Computed values

Compound  Space group  Method  Magnetic moment [μB/formula unit]
rhombohedral tungsten iridium boride (W2IrB6)  No. 166  r²SCAN  0.00